Formula  Space group  Case  Functional  Volume change [%]
In5N3As2  I4/mmm  external pressure of 6 GPa  r²SCAN  -6.170
Cr5B3  I4/mcm  external pressure of 3 GPa  r²SCAN  -0.946
TiTaNbN3  P3m1  at 3 GPa  r²SCAN  -0.928
CaSn2S3  P-3m1  external pressure of 1.5 GPa  HSE06  -2.442
MoReTe4  P-6m2  external pressure of 2 GPa  r2SCAN+rVV10  -4.960
Al2B3N5  I-4m2  external pressure of 2 GPa  r²SCAN  -0.667
C48H20Cl4  P-1  at 4 GPa  r2SCAN+D3(BJ)  -16.25
ordered MgSe0.5Te0.5  I-42d  external pressure of 6 GPa  r²SCAN  -10.39